tetragonal Cu2HfY in P4/mmm | r²SCAN | cell volume (4 atoms): 74.89 Å³
triclinic C12H10Cl2N2O6 in P-1 | r2SCAN+rVV10 | cell volume: 305.9 Å³ | number of atoms in the cell: 32
monoclinic Ba3Ca3Li8N12Si4 in C2 | r2SCAN+rVV10 | volume of the conventional unit cell: 727.2 Å³ | number of formula units Z: 2 | volume per atom: 12.12 Å³
monoclinic AgCl6Fe2 in C2 | r2SCAN+U+rVV10 | volume of the conventional unit cell: 903.6 Å³ | number of atoms in the cell: 36 | volume per atom: 25.10 Å³
tetragonal Ni8Pd in I4/mmm | r2SCAN+rVV10 | cell volume V (Z = 2): 197.2 Å³
monoclinic Br4CrRb2 in P2_1/c | r2SCAN+rVV10 | volume of the conventional unit cell: 478.1 Å³ | number of formula units Z: 2
trigonal BH3SSn in P3m1 | r2SCAN+rVV10 | unit cell volume (6 atoms): 84.48 Å³
tetragonal Bi2ClNdO4 in P4/mmm | MACE-MPA-0 (machine-learned potential) | unit-cell volume (8 atoms): 144.9 Å³